First-principles data

ZnNiPuO₆ (C2/c, #15) was studied in r²SCAN+U, where its hull distance equals 217 meV/atom and its ρ_calc equals 7.62 g/cm³.
CuAuAl2Se4 (I-42m) was studied in r2SCAN, where its band gap pressure coefficient equals 59.3 meV/GPa, its computed bandgap volume deformation potential αV equals -4.19 eV, its computed V(∂Eg^dir/∂V) equals -4.19 eV and its bulk modulus equals 70.7 GPa.